formula  symmetry  method  result
K2PtC2  P-3m1  r²SCAN  cell volume V (Z = 1) 118.8 Å³
CuBe<sub>2</sub>GaTe<sub>4</sub>  #121  r2SCAN+rVV10  cell volume (Z = 2) 393.6 Å³
Mo<sub>7</sub>WCr  #42  HSE  cell volume V (36 atoms) 541.0 Å³; volume per atom 15.03 Å³
ScInAlBP<sub>4</sub>  #8  PET-OMat-S (machine-learned potential)  cell volume V (16 atoms) 300.5 Å³
Y4As3Se  Pm-3m  r²SCAN  volume of the unit cell 195.4 Å³; number of formula units Z 1
rock-salt HgO  Fm-3m  GGA-PBE  unit cell volume 120.2 Å³; number of atoms in the cell 8
BeCd<sub>2</sub>HgS<sub>4</sub>  #121  GGA-PBEsol  cell volume V (Z = 2) 346.8 Å³
PbSi<sub>2</sub>  #156  DFT-LDA  volume of the conventional unit cell 148.2 Å³; number of atoms in the cell 6